Computed values

I8 K1 Rb3 (Cm) by PET-OMAD-S (machine-learned potential) => frequency of the lowest Γ-point optical mode (negative values denote imaginary frequencies) 14.73 cm⁻¹
K3Ac2NpTe6 (C2/m) by r2SCAN+rVV10 => VB1–VB2 splitting in the spin channel of the VBM 0.06 eV
Mo1 Ni1 Ti3 (Cmcm) by DFT-r2SCAN => unsigned quadrupole coupling constant (QCC) of Ni 9.43 MHz, highest zero-field quadrupole resonance frequency of the Ni nuclei 4.73 MHz
Mn4 O24 P6 Sr1 (P2$_{1}$) by r2SCAN+U => modulus of rigidity (G) 70 GPa, tensile modulus 173 GPa
Y2ScHfP4 (P2/m) by DFT-r2SCAN => ρλ figure of merit along the worst transport axis 23.7 ×10⁻¹⁶ Ω m²
Al4 Au1 Si3 Sr2 (P-4m2) by DFT-r2SCAN => average imaginary part of the interband relative permittivity (800–2500 nm) 28
In5 Mg1 Pt3 (C2/c) by DFT-r2SCAN => ρλ figure of merit along the worst transport axis 14.1 ×10⁻¹⁶ Ω m²
NiCu5 (C2/m), (100) surface, 11.3 Å film by DFT-PBEsol => DOS within ~0.2 eV of E$_{F}$ 0.458 states/eV per atom
Ag1 Cl5 Pu1 Tl1 (C2/c) by r2SCAN+rVV10 shifted to the HSE06 gap => RI at 589 nm (25° from the c axis) 1.81, index of refraction at 41° to the a-axis for a wavelength of 589 nm 1.86, real part of the refractive index for E ∥ b at 589 nm 1.87
Ba3 O9 Sr1 Te2 (P-3m1) by DFT-r2SCAN => wavelength of the reflectance dip 520 nm, dip reflectance 6 %
Cu1 Mn2 O6 (P-31m) by r2SCAN+U+rVV10 => modulus of rigidity (G) 39.5 GPa, tensile modulus 101 GPa, ν 0.27, density ρ 4.81 g cm⁻³, bulk modulus under hydrostatic loading 41.6 GPa, universal anisotropy factor A$_{U}$ 11
BaCa2Y (P4/mmm) by MACE-MPA-0 (machine-learned potential) (remark: doubtful: it relaxed to a cell whose proportions differ from the given one's by over 8%) => frequency of the lowest Γ-point optical mode (negative values denote imaginary frequencies) 51.46 cm⁻¹
Ru3 Si2 Ta2 (R3m), nickel atom occupying a ruthenium lattice site (site 1 of 3), 1-in-12 replacement by DFT-HSE06 => calculated largest gap near E$_{F}$ 0.680 eV, calculated E$_{gap}$ (HOMO-LUMO) 0.000 eV
Ge1 K2 O4 Zn1 (Pca2$_{1}$) by r2SCAN shifted to the HSE06 gap => n$_{a}$(589 nm) 1.70, real part of the refractive index for E ∥ b at 589 nm 1.70, refractive index along the c axis at 589 nm 1.71
Br2 Cu1 O2 Sr2 (I4/mmm) by r2SCAN+rVV10 => rms thermal displacement of Sr atoms parallel to c at 298 K 0.104 Å, Sr RMS displacement ⊥ c at 298 K 0.080 Å, rms thermal displacement of Cu atoms parallel to c at 298 K 0.100 Å, Cu RMS displacement ⊥ c at 298 K 0.065 Å, rms thermal displacement of O atoms parallel to c at 298 K 0.112 Å, O RMS displacement ⊥ c at 298 K 0.078 Å
C$_{10}$H$_{12}$CdN$_{4}$O$_{4}$ (P-1), free holes by HSE06+SOC (remark: The holes are so heavy that they may hop rather than move in bands, which the calculation assumes) => S at carrier concentration 1e+18 cm⁻³ and T = 300 K 746 μV/K, S at carrier concentration 1e+19 cm⁻³ and T = 300 K 547 μV/K, S at carrier concentration 1e+20 cm⁻³ and T = 300 K 348 μV/K, S at carrier concentration 1e+21 cm⁻³ and T = 300 K 138 μV/K